Compound, Space group, Method, Remark, Result
half-Heusler ScNiSb, F-43m, r²SCAN with spin–orbit coupling, "The undoped crystal's own electrons and holes change the coefficient by 10 μV/K or more up to 10¹⁹ per cm³ at 600 K and up to 10²⁰ at 900 K, and the second set's often at heavier doping and lower temperature too. Those values hang on the gap, and on giving electrons and holes the same relaxation time. HSE06 gives these bands a gap of 0.35 eV", "intrinsic charge-carrier density (n_i, 300 K) 8.8e+16 per cm³; intrinsic charge-carrier density (n_i, 600 K) 6.1e+18 per cm³; intrinsic charge-carrier density (n_i, 900 K) 3.2e+19 per cm³"
Ga₃AsTeSe₂, Cm, r²SCAN with spin–orbit coupling, "The undoped crystal's own electrons and holes change the coefficient by 10 μV/K or more up to 10¹⁸ per cm³ at 600 K and up to 10¹⁹ at 900 K, and the second set's often at heavier doping and lower temperature too. Those values, of which some even have their sign reversed, hang on the gap, and on giving electrons and holes the same relaxation time. r2SCAN usually makes a gap too narrow. HSE06 gives these bands a gap of 0.85 eV", "intrinsic charge-carrier density (n_i, 300 K) 1.2e+15 per cm³; intrinsic charge-carrier density (n_i, 600 K) 2.4e+17 per cm³; intrinsic charge-carrier density (n_i, 900 K) 1.9e+18 per cm³"
IrSbTe, P2₁3, HSE06 with spin–orbit coupling, -, "intrinsic charge-carrier density (n_i, 600 K) 6.8e+14 per cm³; intrinsic charge-carrier density (n_i, 900 K) 7.9e+16 per cm³"
InSbSe, Pm, HSE06 with spin–orbit coupling, -, "intrinsic charge-carrier density (n_i, 900 K) 1.5e+16 per cm³"
2H-moly disulfide, P6₃/mmc, HSE06 with spin–orbit coupling, -, "intrinsic charge-carrier density (n_i, 900 K) 2.1e+16 per cm³"
YbI₂ (ytterbium diiodide), P-3m1, r²SCAN with spin–orbit coupling, "The undoped crystal's own electrons and holes change the coefficient by 10 μV/K or more up to 10¹⁹ per cm³ at 300 K, up to 10²¹ at 600 K and up to 10²¹ at 900 K, and the second set's often at heavier doping and lower temperature too. Those values, of which some even have their sign reversed, hang on the gap, and on giving electrons and holes the same relaxation time. r2SCAN usually makes a gap too narrow. HSE06 gives these bands a gap of 2.43 eV; The holes are so heavy that they may hop rather than move in bands, which the calculation assumes", "intrinsic charge-carrier density (n_i, 300 K) 4.3e+17 per cm³; intrinsic charge-carrier density (n_i, 600 K) 4.6e+19 per cm³; intrinsic charge-carrier density (n_i, 900 K) 2.5e+20 per cm³"
NaSmSe₂, R-3m, r²SCAN with spin–orbit coupling, -, "intrinsic charge-carrier density (n_i, 900 K) 6.2e+14 per cm³"
Al2GeO, I-42d, r²SCAN with spin–orbit coupling, "The undoped crystal's own electrons and holes change the coefficient by 10 μV/K or more up to 10²⁰ per cm³ at 300 K, up to 10²¹ at 600 K and up to 10²¹ at 900 K, and the second set's often at heavier doping and lower temperature too. Those values hang on the overlap, and on giving electrons and holes the same relaxation time. r2SCAN can close a real gap. HSE06 gives these bands no gap", "intrinsic charge-carrier density (n_i, 300 K) 2e+20 per cm³; intrinsic charge-carrier density (n_i, 600 K) 2.3e+20 per cm³; intrinsic charge-carrier density (n_i, 900 K) 2.7e+20 per cm³"
Cu₂MgGeSe₄, I-42m, HSE06 with spin–orbit coupling, -, "intrinsic charge-carrier density (n_i, 600 K) 2.9e+14 per cm³; intrinsic charge-carrier density (n_i, 900 K) 2.8e+16 per cm³"
Ag3Rh(PO4)2, C2/m, r²SCAN with spin–orbit coupling, -, "intrinsic charge-carrier density (n_i, 900 K) 2.1e+16 per cm³"
Ca₂In₂S₅, P-3m1, HSE06 with spin–orbit coupling, -, "intrinsic charge-carrier density (n_i, 900 K) 1.8e+15 per cm³"
luzonite-type In3GaAs4, P-43m, r²SCAN with spin–orbit coupling, "The undoped crystal's own electrons and holes change the coefficient by 10 μV/K or more up to 10¹⁸ per cm³ at 300 K, up to 10¹⁹ at 600 K and up to 10¹⁹ at 900 K, and the second set's often at heavier doping and lower temperature too. Those values, of which some even have their sign reversed, hang on the gap, and on giving electrons and holes the same relaxation time. r2SCAN usually makes a gap too narrow. HSE06 gives these bands a gap of 0.48 eV", "intrinsic charge-carrier density (n_i, 300 K) 3.2e+16 per cm³; intrinsic charge-carrier density (n_i, 600 K) 5.5e+17 per cm³; intrinsic charge-carrier density (n_i, 900 K) 2.1e+18 per cm³"
Ge, P43212, HSE06 with spin–orbit coupling, -, "intrinsic charge-carrier density (n_i, 600 K) 5.6e+15 per cm³; intrinsic charge-carrier density (n_i, 900 K) 2.6e+17 per cm³"
Ca₃Ir(CN)₃, P6₃/m, r²SCAN with spin–orbit coupling, "The undoped crystal's own electrons and holes change the coefficient by 10 μV/K or more up to 10¹⁸ per cm³ at 600 K and up to 10¹⁹ at 900 K, and the second set's often at heavier doping and lower temperature too. Those values, of which some even have their sign reversed, hang on the gap, and on giving electrons and holes the same relaxation time. r2SCAN usually makes a gap too narrow. HSE06 gives these bands a gap of 1.43 eV", "intrinsic charge-carrier density (n_i, 600 K) 3.4e+16 per cm³; intrinsic charge-carrier density (n_i, 900 K) 1.3e+18 per cm³"
ordered In₀.₇₅Al₀.₂₅Sb, P-43m, r²SCAN with spin–orbit coupling, "The undoped crystal's own electrons and holes change the coefficient by 10 μV/K or more up to 10¹⁸ per cm³ at 600 K and up to 10¹⁹ at 900 K, and the second set's often at heavier doping and lower temperature too. Those values, of which some even have their sign reversed, hang on the gap, and on giving electrons and holes the same relaxation time. r2SCAN usually makes a gap too narrow. HSE06 gives these bands a gap of 0.60 eV", "intrinsic charge-carrier density (n_i, 300 K) 7.2e+14 per cm³; intrinsic charge-carrier density (n_i, 600 K) 1e+17 per cm³; intrinsic charge-carrier density (n_i, 900 K) 8.9e+17 per cm³"
GeRuSe, Pmn2₁, r²SCAN with spin–orbit coupling, "The undoped crystal's own electrons and holes change the coefficient by 10 μV/K or more up to 10¹⁸ per cm³ at 600 K and up to 10²⁰ at 900 K, and the second set's often at heavier doping and lower temperature too. Those values, of which some even have their sign reversed, hang on the gap, and on giving electrons and holes the same relaxation time. r2SCAN usually makes a gap too narrow. HSE06 gives these bands a gap of 1.10 eV", "intrinsic charge-carrier density (n_i, 600 K) 3.8e+17 per cm³; intrinsic charge-carrier density (n_i, 900 K) 7.1e+18 per cm³"
CsPt₂Se₃, R-3m, r²SCAN with spin–orbit coupling, "The undoped crystal's own electrons and holes change the coefficient by 10 μV/K or more up to 10¹⁹ per cm³ at 900 K, and the second set's often at heavier doping and lower temperature too. Those values, of which some even have their sign reversed, hang on the gap, and on giving electrons and holes the same relaxation time. r2SCAN usually makes a gap too narrow. HSE06 gives these bands a gap of 1.59 eV", "intrinsic charge-carrier density (n_i, 600 K) 9.9e+15 per cm³; intrinsic charge-carrier density (n_i, 900 K) 5.6e+17 per cm³"
Bi₂Cu₂O₂SeS, P4mm, HSE06 with spin–orbit coupling, -, "intrinsic charge-carrier density (n_i, 600 K) 2.5e+16 per cm³; intrinsic charge-carrier density (n_i, 900 K) 8e+17 per cm³"
SrGaGeH, P3m1, r²SCAN with spin–orbit coupling, "The undoped crystal's own electrons and holes change the coefficient by 10 μV/K or more up to 10¹⁸ per cm³ at 900 K, and the second set's often at heavier doping and lower temperature too. Those values hang on the gap, and on giving electrons and holes the same relaxation time. r2SCAN usually makes a gap too narrow. HSE06 gives these bands a gap of 0.97 eV", "intrinsic charge-carrier density (n_i, 600 K) 2.2e+16 per cm³; intrinsic charge-carrier density (n_i, 900 K) 5.9e+17 per cm³"
RuAsP, Pmn2₁, HSE06 with spin–orbit coupling, -, "intrinsic charge-carrier density (n_i, 600 K) 4.8e+15 per cm³; intrinsic charge-carrier density (n_i, 900 K) 2.7e+17 per cm³"
Pu2C3-type diyttrium tricarbide, -, r²SCAN with spin–orbit coupling, "The undoped crystal's own electrons and holes change the coefficient by 10 μV/K or more up to 10²¹ per cm³ at 300 K, up to 10²¹ at 600 K and up to 10²¹ at 900 K, and the second set's often at heavier doping and lower temperature too. Those values, of which some even have their sign reversed, hang on the overlap, and on giving electrons and holes the same relaxation time. r2SCAN can close a real gap. HSE06 gives these bands no gap", "intrinsic charge-carrier density (n_i, 300 K) 4.9e+20 per cm³; intrinsic charge-carrier density (n_i, 600 K) 7.3e+20 per cm³; intrinsic charge-carrier density (n_i, 900 K) 1e+21 per cm³"
CaSb₄Te₇, P-3m1, HSE06 with spin–orbit coupling, -, "intrinsic charge-carrier density (n_i, 300 K) 5.7e+16 per cm³; intrinsic charge-carrier density (n_i, 600 K) 1.3e+18 per cm³; intrinsic charge-carrier density (n_i, 900 K) 5.9e+18 per cm³"
In2Se3, Cc, HSE06 with spin–orbit coupling, -, "intrinsic charge-carrier density (n_i, 900 K) 4.4e+15 per cm³"
BaS2, C2/c, r²SCAN with spin–orbit coupling, -, "intrinsic charge-carrier density (n_i, 900 K) 4.2e+15 per cm³"